- monoclinic silver metaborate (space group C2/c): DFT (LDA) electron effective mass 0.77 electron masses
- KNaNb2O6 (space group Pmm2): AM05 electron effective mass 0.46 electron masses
- rhombohedral SrGa2H6 (space group R3m): GAM electron effective mass 0.61 electron masses
- monoclinic C8H10N6O5 (space group P21): r²SCAN+rVV10 electron effective mass 22.00 electron masses
- orthorhombic Sc2GeS4 (space group Pnma): DFT-r2SCAN electron effective mass 0.84 electron masses
- Mg2HgZnTe4 (space group Cm): DFT-PBEsol electron effective mass 0.10 electron masses
- monoclinic Si(NH3)2F4 (space group P21/c): r²SCAN+rVV10 electron effective mass 0.57 electron masses
- monoclinic Fr3YF7 (space group Cm): DFT-r2SCAN electron effective mass 5.70 electron masses
- monoclinic RbKAuP (space group P21/m): DFT-HSE06 electron effective mass 0.34 electron masses
- cubic K4AuCl3 (space group Pm-3m): DFT-PBEsol electron effective mass 0.63 electron masses
- cubic Rb2NaInCl6 (space group Fm-3m): r²SCAN+rVV10 electron effective mass 0.47 electron masses
- tetragonal Ca2IrH5 (space group I4mm): DFT-PBEsol electron effective mass 0.62 electron masses
- Tl2CrTi2S6 (space group P-1): DFT-r2SCAN electron effective mass 1.70 electron masses
- orthorhombic NaLiWS4 (space group Cmcm): r²SCAN+rVV10 electron effective mass 1.50 electron masses
- monoclinic Ca2VWO6 (space group P21/c): r²SCAN+U electron effective mass 1.30 electron masses
- rhombohedral ScSbO3 (space group R3m): HLE17 electron effective mass 0.87 electron masses
- rhombohedral SrMgPH (space group R-3m): DFT-r2SCAN electron effective mass 1.20 electron masses
- rhombohedral Mg2ScNbO6 (space group R3): DFT-r2SCAN electron effective mass 4.00 electron masses
- tetragonal cesium tetrachloropalladate(II) (space group P4/mmm): r²SCAN+rVV10 electron effective mass 1.60 electron masses
- cubic LiZrIrGe (space group F-43m): DFT-r2SCAN electron effective mass 0.82 electron masses
- delafossite CuInO2 (space group R-3m), +3% shear strain between [1-100] and [11-20]: HISS electron effective mass 0.48 electron masses
- orthorhombic Sb4S5Cl2 (space group Pnma): r²SCAN+rVV10 electron effective mass 0.63 electron masses
- monoclinic Cs2BaCd2S4 (space group C2/m): r²SCAN+rVV10 electron effective mass 0.33 electron masses
- orthorhombic Sn2InSbTe5 (space group Cmc21), 2D sheet, number of layers: 1: r²SCAN+rVV10 electron effective mass 0.43 electron masses